La8In2Ga intermetallic (Immm) by r2SCAN meta-GGA -> La 5d orbital occupancy per atom 2.2, centre of gravity of the occupied La 5d states with respect to the Fermi energy -1.14 eV, La 4f orbital occupancy per atom 0.1, centre of gravity of the occupied La 4f states with respect to the Fermi energy -0.81 eV, In 5s orbital occupancy per atom 1.1, centre of gravity of the occupied In 5s states with respect to the Fermi energy -5.34 eV
glassy ZrWCuSi (atomic ratio Zr:W:Cu:Si = 65:14:12:9) by r2SCAN meta-GGA (remark: a learned potential made the glass; this method failed its lab check) -> κ_total(100 K) 1.85 W m-1 K-1, κ_total(150 K) 2.63 W m-1 K-1, κ_total(200 K) 3.38 W m-1 K-1, κ_total(250 K) 4.12 W m-1 K-1, κ_total(400 K) 6.35 W m-1 K-1, κ_total(500 K) 7.87 W m-1 K-1